Calculated properties

According to HSE06 hybrid DFT, interstitial Sn in Sr2SnO4 (Cmce) (remark: further charges may be stable) has a (2+/4+) thermodynamic transition level above the valence band edge of 2.45 eV, a (2+/4+) thermodynamic transition level below the conduction band edge of 2.15 eV, a (0/2+) thermodynamic transition level above the valence band edge of 3.51 eV and a (0/2+) thermodynamic transition level below the conduction band edge of 1.10 eV. At the r2SCAN with HSE06 band edges level, a Mg-for-Li substitution in AlLi3N2 (Ia-3, cubic) (remark: further charges may be stable) shows a (0/1+) thermodynamic transition level above the valence band edge of 4.08 eV and a (0/1+) thermodynamic transition level below the conduction band edge of 0.07 eV. According to HSE06 hybrid DFT, Pm on Nb's site in R-Nb2O5 (C2/m) (remark: further charges may be stable; 4f levels left out) has a (2-/0) thermodynamic transition level above the valence band edge of 1.83 eV and a (2-/0) thermodynamic transition level below the conduction band edge of 1.99 eV. At the HSE06 hybrid DFT level, the In self-interstitial in wurtzite InP shows a (1+/2+) thermodynamic transition level above the valence band edge of 0.28 eV, a (1+/2+) thermodynamic transition level below the conduction band edge of 1.19 eV, a (0/1+) thermodynamic transition level above the valence band edge of 1.48 eV and a (0/1+) thermodynamic transition level below the conduction band edge of 0.00 eV. According to r2SCAN with HSE06 band edges, a missing Si atom in 9R perovskite BaSiO3 (site 6c at 0 0 0.38) has a (0/2+) thermodynamic transition level above the valence band edge of 0.22 eV, a (0/2+) thermodynamic transition level below the conduction band edge of 5.09 eV, a (2-/0) thermodynamic transition level above the valence band edge of 0.61 eV, a (2-/0) thermodynamic transition level below the conduction band edge of 4.70 eV, a (3-/2-) thermodynamic transition level above the valence band edge of 1.40 eV and a (3-/2-) thermodynamic transition level below the conduction band edge of 3.91 eV. According to HSE06 hybrid DFT, a N-for-Se substitution in Mg3SeS2 (Immm, orthorhombic) (remark: further charges may be stable) has a (1-/0) thermodynamic transition level above the valence band edge of 0.37 eV and a (1-/0) thermodynamic transition level below the conduction band edge of 2.85 eV. At the HSE06 hybrid DFT level, an Al-for-Mg substitution in MgCN2 (R-3m, rhombohedral) shows a (1-/1+) thermodynamic transition level above the valence band edge of 3.59 eV, a (1-/1+) thermodynamic transition level below the conduction band edge of 1.49 eV, a (2-/1-) thermodynamic transition level above the valence band edge of 4.82 eV and a (2-/1-) thermodynamic transition level below the conduction band edge of 0.26 eV. According to r2SCAN meta-GGA, a complex of a P-for-Ge substitution and a missing Si atom in zinc-blende Si0.5Ge0.5 (an ordered alloy) has a (0/1+) thermodynamic transition level above the valence band edge of -0.01 eV, a (1-/0) thermodynamic transition level above the valence band edge of 0.29 eV and a (2-/1-) thermodynamic transition level above the valence band edge of 0.65 eV. According to HSE06 hybrid DFT, a Si-for-B substitution in B2AsP (P-4m2, tetragonal) (remark: further charges may be stable) has a (0/1+) thermodynamic transition level above the valence band edge of 1.73 eV and a (0/1+) thermodynamic transition level below the conduction band edge of 0.08 eV. At the r2SCAN meta-GGA level, a Cl interstitial defect in amorphous SiO2 (mean over sites) (remark: the same calculation in HSE06 failed its lab check; a learned potential made the glass) shows a (0/1+) thermodynamic transition level above the valence band edge of 0.72 eV and a (1-/0) thermodynamic transition level above the valence band edge of 2.52 eV. At the HSE06 hybrid DFT level, interstitial H in stannite Cu2HgGeS4 (I-42m) shows a (0/1+) thermodynamic transition level above the valence band edge of 1.08 eV and a (0/1+) thermodynamic transition level below the conduction band edge of 0.00 eV. According to HSE06 hybrid DFT, a missing B atom in Al4B6O15 (R3, rhombohedral) (site 9b at 0.18 0.04 0.31) has a (2-/1-) thermodynamic transition level above the valence band edge of 3.61 eV, a (2-/1-) thermodynamic transition level below the conduction band edge of 4.15 eV, a (3-/2-) thermodynamic transition level above the valence band edge of 4.46 eV and a (3-/2-) thermodynamic transition level below the conduction band edge of 3.30 eV.